Computed values

When Ag<sub>2</sub>BiSnSe<sub>4</sub> (R3m, #160) is calculated with DFT (r2SCAN), the electric field gradient (EFG) V<sub>zz</sub> at bismuth nuclei is 5.59 ×10²¹ V/m², the quadrupole asymmetry parameter for bismuth is 0.00, the unsigned quadrupole coupling constant (QCC) of Bi is 57.0 MHz, the highest-frequency Bi NQR line is 9.51 MHz, the electric field gradient (EFG) V<sub>zz</sub> at tin nuclei is 1.08 ×10²¹ V/m² and the quadrupole asymmetry parameter for tin is 0.00.
We ran MACE-MPA-0+D3(BJ) (machine-learned potential) on BiAsSe (C2/m, #12) (under 1 GPa) and found that its lowest q = 0 optical phonon frequency ν<sub>opt</sub> (minus sign if imaginary) is -58.44 cm-1.
When RbSnSbTe<sub>3</sub> (P2<sub>1</sub>/m, #11) is calculated with r2SCAN+rVV10, the splitting of the top two valence bands is 0.56 eV.
We ran DFT (r2SCAN) on DyTm<sub>3</sub>Hg<sub>4</sub> (Im-3m, #229) and found that its volume is 24 A^3/atom.
When CaCrCoC2 (I-4m2) (spins 120° spiral) is calculated with DFT-LDA, the near-Fermi-level density of states (DOS, window half-width ≈ 0.4 eV) is 0.696 states/eV per atom.
We ran DFT (r2SCAN) on Pd<sub>12</sub>PbBi<sub>3</sub> (Pmm2, #25) and found that its formation enthalpy is -0.2 eV per atom.
When CaYPt<sub>2</sub> (Pmn2<sub>1</sub>, #31) is calculated with DFT (r2SCAN), the ρλ along the worst axis is 24.6 ×10⁻¹⁶ Ω m².
When Pb<sub>2</sub>TmSbO<sub>6</sub> (C2/m, #12) is calculated with DFT (r2SCAN), the shear modulus μ is 57.3 GPa, the E-modulus is 153 GPa, the Poisson's ratio σ is 0.33, the density is 9.48 g/cm^3, the bulk modulus under hydrostatic loading is 151 GPa and the universal anisotropy factor A<sub>U</sub> is 1.0.
We ran DFT (r2SCAN) on full-Heusler Fe<sub>2</sub>TiSn and found that its rms vibrational amplitude of iron along a single axis at T = 298 K is 0.073 Å, its rms vibrational amplitude of titanium along a single axis at T = 298 K is 0.070 Å and its rms vibrational amplitude of tin along a single axis at T = 298 K is 0.068 Å.
We ran r2SCAN+rVV10 on Y<sub>6</sub>AsP<sub>2</sub>Te<sub>3</sub> (C2/m, #12) and found that its hyperbolic spectral bandwidth Δ(ħω) is 0.51 eV and its interband ε<sub>2</sub> averaged over 800–2500 nm is 3.2.
When BaPt<sub>2</sub>Zn<sub>9</sub> (I4<sub>1</sub>/amd, #141) is calculated with DFT (r2SCAN), the closest Pt–Zn contact distance is 2.60 Å and the closest Ba–Zn contact distance is 3.41 Å.
When La2AlSe (Cmcm) is calculated with r2SCAN+rVV10, the Fermi-level DOS projected onto La 5d orbitals (per eV per La atom) is 0.81, the Fermi-level DOS projected onto La 4f orbitals (per eV per La atom) is 0.082, the Fermi-level DOS projected onto Al 3p orbitals (per eV per Al atom) is 0.43 and the Fermi-level DOS projected onto Se 4p orbitals (per eV per Se atom) is 0.036.